Simulation summary

Crystal & Symmetry & System & Method & Remark & Result \\
\hline
monoclinic Ag$_{6}$MgSc$_{2}$ & No. 12 & - & r2SCAN & - & principal EFG component V$_{zz}$ at the Sc site 0.67 ×10²¹ V/m²; quadrupole asymmetry parameter for scandium 0.81; magnitude of e²qQ/h at the Sc site 3.57 MHz; highest Sc NQR frequency 0.711 MHz; principal EFG component V$_{zz}$ at the Mg site 0.65 ×10²¹ V/m²; quadrupole asymmetry parameter for magnesium 0.20 \\
monoclinic SbAs$_{2}$P & No. 6 & T = 300 K & r2SCAN+rVV10 & metallic, and in good metals electrons carry most of the heat; the lattice part leaves out scattering by electrons, so may be too high & a-axis lattice thermal conductivity of a single 100 nm grain 1.5 W/(m·K); b-axis κ$_{ph}$ within one 100 nm crystallite 10 W/(m·K); intragranular κ$_{lat}$ along the c axis (grain size 100 nm) 2.6 W/(m·K) \\
YP3O9 & Cc & - & HSE06 & - & calculated direct gap E$_{g}$^dir 7.71 eV; calculated E$_{g}$ (with SOC) 7.66 eV \\
tetragonal Mo$_{3}$B$_{2}$(110) on cubic Rb$_{2}$S(110) & - & - & r2SCAN+rVV10 & - & shortest distance across the interface 2.47 angstrom; interface dipole Δ 3.49 eV \\